First-principles data

Calculations on LaRu4Sb12 in Im-3 (+1.5% uniaxial strain along [001]) with DFT-r2SCAN yield a density of electronic states g(E) within roughly 0.4 eV on either side of the Fermi level of 0.509 states/eV per atom, an elastic strain energy of 3.048 meV per atom and an axial stress under uniaxial loading (tensile positive) of 2.720 GPa.

Calculations on Ga3Al5N7P in P3m1 (+0.75% shear strain between [1-100] and [0001]) with DFT-HSE06 yield a density of electronic states g(E) within roughly 0.4 eV on either side of the Fermi level of 0.043 states/eV per atom.

Calculations on amorphous Si0.52Sr0.17Al0.16Y0.15O1.51N0.11 with r²SCAN+rVV10 (remark: a learned potential made the glass) yield a ρ of 3.354 g/cm³, an elastic modulus of 81.463 GPa, a cation coordination number (mean) of 4.840, a mean bond distance of 2.019 angstrom and a formation energy of -3.095 eV per atom.

Calculations on Hf7Zr3 in No. 71 with DFT-r2SCAN yield a bulk resistivity times mean free path along the axis where the product is largest of 15.7 ×10⁻¹⁶ Ω m².

With DFT-r2SCAN, we obtain for ZrMo2O8 in C2/c (at 600 K) an a-axis lattice thermal conductivity of 1.6 W/m·K, a lattice thermal conductivity along the b axis of 1.3 W/m·K and a c-axis lattice thermal conductivity of 1.6 W/m·K.

With PBEsol+D3(BJ), we obtain for cinnabar (HgS) in P3221 (at 1.5 GPa) a directionally averaged hole effective mass (harmonic mean) of 1.074 m0.

Calculations on rock-salt PbTe (+2.4% uniaxial deformation along [111]) with SG4 yield an elastic strain energy of 2.275 meV per atom and an axial stress under uniaxial loading (tensile positive) of 0.944 GPa.

With DFT-r2SCAN, we obtain for a (110)-oriented Y3In5 surface in No. 63 (In-terminated, with In and 2 Y beneath) an E_vac − EF of 3.84 eV.